Simulation summary

compound, space group, system, functional, remark, result
La3BiN, P63/mmc, -, r2SCAN+rVV10, -, plasma frequency 2.96 eV; Fermi-surface rms average of v_F 3.86 ×10⁵ m/s; product of resistivity and mean free path 23.7 ×10⁻¹⁶ Ω m²; min. plasma freq. 2.89 eV; maximum plasma energy ħω_p 3.09 eV; best-axis ρλ 20.0 ×10⁻¹⁶ Ω m²
rhombohedral NaRuF6, R-3, "Fe_Ru, substituted fraction x = 1/4", PBEsol+SOC, doubtful, net spin magnetisation per cell 5.97 μB; largest local spin magnetic moment μ_spin 2.269 μB; magnitude of the largest atomic orbital magnetic moment 0.041 μB
orthorhombic K3BrF2, Immm, -, r2SCAN+rVV10, -, convex hull distance ΔE_hull 27 meV atom⁻¹; atomization energy per atom 3.61 eV atom⁻¹; density 2.65 g/cm3
Zr3FeAl3Sn2, P-62m, -, DFT-r2SCAN, -, DOS at E_F 0.44 per eV per atom
rhombohedral YB, R-3m, -, anisotropic Eliashberg theory in r2SCAN, -, "anisotropic Eliashberg T_c (r2SCAN, with any spin-orbit correction) 6.0 K"
NpMn2Ge2, I4/mmm, -, DFT-r2SCAN, -, average partial charge on neptunium by Bader partitioning 1.38 e; average partial charge on manganese by Bader partitioning 0.42 e; average partial charge on germanium by Bader partitioning -1.11 e
PbSi3, P-6m2, -, DFT-r2SCAN, -, density 4.958 g/cm3; average nearest-neighbor distance 2.436 Å; a-axis lattice constant 4.072 Å; length of lattice vector c 13.60 Å; average nearest-neighbor distance at the 4-coordinate Pb site 2.611 Å
monoclinic CsTlPu2Cl8, P2/m, -, r2SCAN+U, -, largest on-site spin moment (sphere-integrated) 4.69 μB